Computed values

C20H22Cl2N2O6PdS2 (P-1) by r2SCAN+rVV10 → unit cell volume 570.9 Å³, number of formula units Z 1, volume per atom 10.38 Å³
Na3LuF6 (R3) by r2SCAN → volume of the unit cell (hexagonal axes, Z = 3) 423.9 Å³
Ta2TiMo5 (Fmmm) by TM → cell volume V 514.3 Å³, number of formula units Z 4, volume per atom 16.07 Å³
GeSiO4 (Pmn21) by SevenNet-l3i5+D3(BJ) (machine-learned potential) → cell volume V (12 atoms) 104.3 Å³
CuSn3 (P63/mmc) by PBEsol → conventional cell volume (Z = 2) 188.7 Å³
W5MoAl2 (P-4m2) by PBEsol → unit cell volume 121.2 Å³, number of formula units Z 1
MgCe6Sn (P4/mmm) by MS0 (remark: doubtful) → cell volume V (8 atoms) 220.6 Å³
Sr2Ir2GaGe (P4mm) by PET-OMat-S (machine-learned potential) → cell volume V (6 atoms) 143.4 Å³, volume per atom 23.90 Å³
TiYO3 (P3m1) by PET-OMat-S (machine-learned potential) → unit cell volume (Z = 1) 60.45 Å³
Cu by PBEsol → conventional cell volume 45.35 Å³, number of atoms in the cell 4
CsLuInF7 (P4mm) by r2SCAN → unit cell volume 196.7 Å³, number of formula units Z 1
Ag3CdIn4 (R-3m) by r2SCAN+rVV10 → volume of the unit cell (hexagonal axes) 504.7 Å³, number of atoms in the cell 24, volume per atom 21.03 Å³
W3Pd2 (I4/mmm) by r2SCAN → volume of the unit cell 152.9 Å³, number of atoms in the cell 10
In2GaAlSe6 (R3) by PBE → unit-cell volume (hexagonal axes) 723.3 Å³, number of atoms in the cell 30
Sc4SnAsTe2 (P2/m) by HSE06 → unit-cell volume 192.9 Å³, number of atoms in the cell 8, volume per atom 24.12 Å³
SbGaSe2Te (C2/m) by PBE+D3(BJ) → unit-cell volume 510.1 Å³, number of atoms in the cell 20, volume per atom 25.50 Å³
BiZn2ScO6 (R3) by r2SCAN → unit cell volume (hexagonal axes) 349.8 Å³, number of formula units Z 3
Ta2WN3 (P3) by PBEsol → cell volume (12 atoms) 133.0 Å³
KGdS2 (R-3m) by r2SCAN → cell volume V (hexagonal axes) 318.0 Å³, number of atoms in the cell 12
Cs2BaPu3O12 (P-1) by r2SCAN+U → conventional cell volume 326.3 Å³, number of atoms in the cell 18
rock salt HfN by RPBE → unit cell volume 95.72 Å³, number of atoms in the cell 8, volume per atom 11.96 Å³
BaMgCu2 (C2/m) by r2SCAN → unit cell volume (Z = 2) 198.7 Å³
BeCu2SiSe4 (Amm2) by PBEsol (remark: doubtful: it relaxed to a cell whose proportions differ from the given one's by over 8%) → unit-cell volume (16 atoms) 312.6 Å³
3R-CuInO2 by LAK → volume of the unit cell (hexagonal axes) 170.9 Å³, number of atoms in the cell 12, volume per atom 14.25 Å³